Computed values

Calculations on the (11-20) surface of Ti2InN (P63/mmc) (6.1 Å film) with DFT (PBEsol) yield a surface energy γ of 2.0 J/m2.
With r²SCAN+rVV10 with HSE06 band edges, we obtain for a sulfur substitutional on chlorine in RbCdCl<sub>3</sub> (rubidium cadmium trichloride) (#62) (4c (0.47, 0.25, 0.1)) a number of unpaired electrons (q = +3) of 0.00, a number of unpaired electrons (q = +1) of 0.00, a number of unpaired electrons (q = 0) of 1 and a number of unpaired electrons (q = -1) of 0.00.
With r2SCAN meta-GGA, we obtain for Ca2FeAgN (P4/mmm) an Im ε<sub>inter</sub> at ħω = 0.5 eV of 16, an Im ε<sub>inter</sub> at ħω = 0.75 eV of 7.5, an Im ε<sub>inter</sub> at ħω = 1 eV of 8.8, an Im ε<sub>inter</sub> at ħω = 1.25 eV of 9.7, an Im ε<sub>inter</sub> at ħω = 1.5 eV of 13 and an Im ε<sub>inter</sub> at ħω = 2 eV of 16.
Calculations on WNi<sub>4</sub>Ru (#65) with r2SCAN meta-GGA yield a mean Bader atomic volume of tungsten of 13.0 Å^3, a mean Bader atomic volume of nickel of 10.9 Å^3 and a mean Bader atomic volume of ruthenium of 14.1 Å^3.
Calculations on WNi<sub>3</sub> (#223) with DFT-LDA yield a volume of 11 A^3/atom.
Calculations on a CuAlS<sub>2</sub>(101) (I-42d)/LaLuO<sub>3</sub>(100) (Pnma) junction with r²SCAN+rVV10 yield a work per unit area to separate the interface into two free surfaces of 1.56 J/m2, a minimum interfacial distance of 1.74 Å and an interface dipole of 2.31 eV.
Calculations on a native platinum interstitial in α-platinic oxide (#186) (chemical potential limit: equilibrium with host decomposition phases) with r²SCAN+rVV10 with HSE06 band edges (remark: further charges may be stable) yield a formation energy ΔE<sub>f</sub> with the Fermi level at the center of the bandgap of 4.69 eV.
With r2SCAN meta-GGA, we obtain for KZnP (#194) a formation energy relative to the convex hull of 0.0 meV/atom, an energy of cohesion of 2.50 eV/atom and a mass per unit volume of 3.10 g/cm³.